Calculated properties

formula & symmetry & functional & result \\
\hline
PtPd₄Mo & P2/m & r²SCAN & cell volume V 89.88 Å³; number of atoms in the cell 6; volume per atom 14.98 Å³ \\
Lu5MgSc5SiO18 & Cm & r2SCAN0 & volume of the conventional unit cell 736.8 Å³; number of formula units Z 2 \\
SiO2 & Pna21 & MACE-MPA-0 (machine-learned potential) & unit cell volume 188.1 Å³; number of formula units Z 4 \\
Al₄TeSe₂S & P3m1 & PBE+D3(BJ) & unit-cell volume 200.5 Å³; number of formula units Z 1 \\